r2SCAN with spin–orbit coupling run on BeBr2 (Ibam), electrons finished: absolute Seebeck coefficient S(T = 900 K) at doping level N = 1e+18 cm⁻³ = -622 uV/K, absolute Seebeck coefficient S(T = 900 K) at doping level N = 1e+19 cm⁻³ = -426 uV/K, absolute Seebeck coefficient S(T = 900 K) at doping level N = 1e+20 cm⁻³ = -247 uV/K, absolute Seebeck coefficient S(T = 900 K) at doping level N = 1e+21 cm⁻³ = -118 uV/K
HSE06 with spin–orbit coupling run on SrGe6N8 (Imm2), holes finished: absolute Seebeck coefficient S(T = 900 K) at doping level N = 1e+18 cm⁻³ = 780 uV/K, absolute Seebeck coefficient S(T = 900 K) at doping level N = 1e+19 cm⁻³ = 582 uV/K, absolute Seebeck coefficient S(T = 900 K) at doping level N = 1e+20 cm⁻³ = 384 uV/K, absolute Seebeck coefficient S(T = 900 K) at doping level N = 1e+21 cm⁻³ = 188 uV/K
HSE06 with spin–orbit coupling run on BeCdSi2As4 (I-4), mobile electrons finished: absolute Seebeck coefficient S(T = 900 K) at doping level N = 1e+18 cm⁻³ = -690 uV/K, absolute Seebeck coefficient S(T = 900 K) at doping level N = 1e+19 cm⁻³ = -492 uV/K, absolute Seebeck coefficient S(T = 900 K) at doping level N = 1e+20 cm⁻³ = -299 uV/K, absolute Seebeck coefficient S(T = 900 K) at doping level N = 1e+21 cm⁻³ = -136 uV/K
r2SCAN with spin–orbit coupling run on TlTmS2 (R-3m), holes finished: absolute Seebeck coefficient S(T = 900 K) at doping level N = 1e+18 cm⁻³ = 529 uV/K, absolute Seebeck coefficient S(T = 900 K) at doping level N = 1e+19 cm⁻³ = 333 uV/K, absolute Seebeck coefficient S(T = 900 K) at doping level N = 1e+20 cm⁻³ = 155 uV/K